When Mg4Rh2GaAl (P-6m2) is calculated with r2SCAN meta-GGA, the energy above hull is 62 meV/atom, the cohesive energy is 3.52 eV/atom, the states at Fermi level is 0.58 per eV per atom, the unenhanced Sommerfeld coefficient is 10.88 mJ/(mol K²) and the density is 4.74 g/cm³. When monoclinic BiTeSe3 (No. 11) is calculated with r2SCAN+rVV10, the energy above hull is 127 meV/atom, the cohesive energy is 2.73 eV/atom, the states at Fermi level is 0.30 per eV per atom, the unenhanced Sommerfeld coefficient is 3.50 mJ/(mol K²), the density is 6.12 g/cm³ and the formation energy with spin-orbit coupling is -0.051 eV/atom. We ran r2SCAN meta-GGA on tetragonal SrCo4Ge6 (strontium cobalt germanide) (No. 121) and found that its energy above hull is 55 meV/atom, its cohesive energy is 4.18 eV/atom, its states at Fermi level is 0.37 per eV per atom, its unenhanced Sommerfeld coefficient is 9.7 mJ/(mol K²) and its density is 7.41 g/cm³. We ran r2SCAN meta-GGA on monoclinic CrU2S6 (chromium uranium sulfide) (No. 14) and found that its energy above hull is 37 meV/atom, its cohesive energy is 5.06 eV/atom, its states at Fermi level is 0.39 per eV per atom, its unenhanced Sommerfeld coefficient is 8.37 mJ/(mol K²), its density is 6.53 g/cm³ and its formation energy with spin-orbit coupling is -1.495 eV/atom. When cubic Pa3PuO8 (protactinium plutonium oxide) (No. 221) is calculated with r2SCAN+U, the energy above hull is 0.0 meV/atom, the states at Fermi level is 0.38 per eV per atom, the unenhanced Sommerfeld coefficient is 10.8 mJ/(mol K²), the density is 10.86 g/cm³ and the states at Fermi level with spin-orbit coupling is 0.59 per eV per atom. We ran r2SCAN meta-GGA on tetragonal AmSF (No. 129) and found that its energy above hull is 8 meV/atom, its cohesive energy is 4.94 eV/atom, its states at Fermi level is 0.76 per eV per atom, its unenhanced Sommerfeld coefficient is 5.34 mJ/(mol K²), its density is 9.25 g/cm³ and its formation energy with spin-orbit coupling is -2.948 eV/atom. When Nb5FeRu10B4 (P4/m) is calculated with r2SCAN meta-GGA, the energy above hull is 0.0 meV/atom, the cohesive energy is 6.71 eV/atom, the states at Fermi level is 0.31 per eV per atom, the unenhanced Sommerfeld coefficient is 14.8 mJ/(mol K²) and the density is 10.06 g/cm³. We ran r2SCAN meta-GGA on Pd3AuAl4 (R3) and found that its energy above hull is 0.0 meV/atom, its cohesive energy is 4.56 eV/atom, its states at Fermi level is 0.19 per eV per atom, its unenhanced Sommerfeld coefficient is 3.52 mJ/(mol K²), its density is 8.76 g/cm³ and its formation energy with spin-orbit coupling is -0.808 eV/atom. When orthorhombic La-Eu-Rh compound LaEu2Rh (No. 63) is calculated with r2SCAN meta-GGA, the energy above hull is 0.0 meV/atom, the cohesive energy is 3.84 eV/atom, the states at Fermi level is 0.59 per eV per atom, the unenhanced Sommerfeld coefficient is 5.56 mJ/(mol K²) and the density is 6.95 g/cm³. When Sr2Rh4GeBi3 (P-4m2) is calculated with r2SCAN meta-GGA, the energy above hull is 96 meV/atom, the cohesive energy is 4.10 eV/atom, the states at Fermi level is 0.58 per eV per atom, the unenhanced Sommerfeld coefficient is 13.7 mJ/(mol K²), the density is 9.39 g/cm³ and the formation energy with spin-orbit coupling is -0.457 eV/atom. We ran r2SCAN meta-GGA on tetragonal V2MnIr2CuGa2 (No. 115) and found that its energy above hull is 74 meV/atom, its cohesive energy is 4.93 eV/atom, its states at Fermi level is 0.36 per eV per atom, its unenhanced Sommerfeld coefficient is 6.80 mJ/(mol K²), its density is 11.47 g/cm³ and its formation energy with spin-orbit coupling is -0.374 eV/atom. We ran r2SCAN meta-GGA on monoclinic La-Ni-Ag compound La2Ni2Ag3 (No. 12) and found that its energy above hull is 48 meV/atom, its cohesive energy is 3.92 eV/atom, its states at Fermi level is 0.46 per eV per atom, its unenhanced Sommerfeld coefficient is 7.63 mJ/(mol K²) and its density is 8.40 g/cm³. When orthorhombic Mg-Ti-Zn compound Mg5TiZn6 (No. 65) is calculated with r2SCAN meta-GGA, the energy above hull is 64 meV/atom, the cohesive energy is 1.93 eV/atom, the states at Fermi level is 0.37 per eV per atom, the unenhanced Sommerfeld coefficient is 10.6 mJ/(mol K²) and the density is 4.62 g/cm³. When tetragonal Sc-Ta-Ru compound ScTaRu (No. 139) is calculated with r2SCAN meta-GGA, the energy above hull is 78 meV/atom, the cohesive energy is 6.49 eV/atom, the states at Fermi level is 0.67 per eV per atom, the unenhanced Sommerfeld coefficient is 4.71 mJ/(mol K²), the density is 9.41 g/cm³ and the formation energy with spin-orbit coupling is -0.400 eV/atom. We ran r2SCAN meta-GGA on Zr2PtAu3 (P4mm) and found that its energy above hull is 0.0 meV/atom, its cohesive energy is 5.37 eV/atom, its states at Fermi level is 0.33 per eV per atom, its unenhanced Sommerfeld coefficient is 4.74 mJ/(mol K²), its density is 14.58 g/cm³ and its formation energy with spin-orbit coupling is -0.827 eV/atom. When tetragonal Hf-Mn-Co compound Hf3MnCo2 (No. 123) is calculated with r2SCAN meta-GGA, the energy above hull is 47 meV/atom, the cohesive energy is 5.57 eV/atom, the states at Fermi level is 0.50 per eV per atom, the unenhanced Sommerfeld coefficient is 7.08 mJ/(mol K²), the density is 12.47 g/cm³ and the formation energy with spin-orbit coupling is -0.287 eV/atom.